First-principles data

tetragonal GaCs2Br5 in #107; r²SCAN+rVV10; formation energy: -1.52 eV/atom
cubic VInO4 in #216, on the lattice of InTaO4; DFT-PBEsol; calculated band gap: 2.91 eV
tetragonal InBiCu2Se4 in #121; DFT-r2SCAN; formation energy: -0.37 eV/atom
orthorhombic ScTe2 in #71; r²SCAN+rVV10; atomic volume: 27.0 Å³ per atom
tetragonal CrTiSi in #129; DFT-r2SCAN; atomic volume: 14.4 Å³ per atom
monoclinic WHg3O4 in #15; r²SCAN+U; density: 9.82 g/cc; decomposition energy (negative if stable): 13 meV per atom
monoclinic Zn2Pd2Mg2Sc in #12; DFT-r2SCAN; average Bader charge of Sc: 1.59 e; average Bader charge of Mg: 1.55 e; average Bader charge of Pd: -1.70 e; average Bader charge of Zn: -0.64 e
tetragonal Al3Ru4B2 in #123; DFT-r2SCAN; free-carrier plasma frequency: 3.4 eV; root mean square electron velocity on the Fermi surface: 0.46 ×10⁶ m/s; electronic density of states N(EF) for both spin directions: 0.24 per eV per atom; EPC constant λ: 0.30; transport EPC parameter: 0.23; λtr-weighted median phonon energy: 21 meV
orthorhombic AlGaMn in #38; DFT-r2SCAN; G-modulus: 65.8 GPa; Young's modulus: 160 GPa; Poisson ratio: 0.21; density: 5.16 g/cc; bulk modulus of elasticity: 90.3 GPa; Ranganathan–Ostoja-Starzewski anisotropy index: 1.7
BaSb2F12 in P-1; r²SCAN+rVV10; atomic volume: 13.9 Å³ per atom
Pm-3m HoMg(110) on I-42d CuAlS2(110); r²SCAN+rVV10 with HSE06 band edges (remark: this method failed a lab check: a barrier's change between two metals on one substrate; 4f levels left out); Schottky barrier to the conduction band: 1.12 eV; Schottky barrier to the valence band: 2.01 eV
Na0.5Ag0.5NbO3/PbHf0.25Ge0.75O3 heterostructure, strained to CaSnO3 (001); a dielectric-dependent hybrid+SOC (remark: this method failed a lab check: barrier for electrons); barrier height for electrons going from Na0.5Ag0.5NbO3 to PbHf0.25Ge0.75O3: 0.566 eV
orthorhombic Ti15AlO32 in #69; r²SCAN+U; bulk modulus B0: 226 GPa
orthorhombic NiMo2B2; DFT-r2SCAN; intensity reflection coefficient at 450 nm: 52 %; intensity reflection coefficient at 550 nm: 56 %; intensity reflection coefficient at 633 nm: 56 %; intensity reflection coefficient at 650 nm: 57 %
trigonal Fe3Sr3SbSi2O14 in #150; r²SCAN+U; magnitude of the Fe spin magnetic moment with spin-orbit coupling: 3.83 μ_B; total spin mag. moment incl. SO coupling: 5.00 μB per formula unit
orthorhombic GaRh5Sc2 in #55; DFT-r2SCAN; worst-axis resistivity scaling figure of merit ρ0 × λ: 18.1 ×10⁻¹⁶ Ω m²